Formula, Symmetry, System, Theory, Median mean free path of heat-carrying phonons [nm], Median group speed of heat-conducting phonon modes [km s⁻¹], Median lifetime of heat-carrying phonons [ps]
orthorhombic La2MgS4, "Pnma, no. 62", at 300 K, r2SCAN+rVV10, 46, 2.0, 21
orthorhombic La5O12Y3, "I212121, no. 24", at 300 K, r²SCAN, 98, 2.8, 27
Li3AsO4, Pmn21, at 300 K, r²SCAN, 48, 3.3, 14
trilayer nickelate La438, -, at 600 K, r2SCAN+U, 5.0, 2.8, 2.2
omega-hafnium, -, at 300 K, r²SCAN, 30, 2.0, 16
monoclinic lead arsenite, "P21/c, no. 14", at 600 K, r²SCAN, 6.2, 1.4, 4.9
L12 Pd3V, -, at 300 K, r²SCAN, 8.3, 2.2, 3.8
monoclinic O19Os4Sr7, "C2/m, no. 12", at 600 K, r²SCAN, 6.1, 2.5, 2.3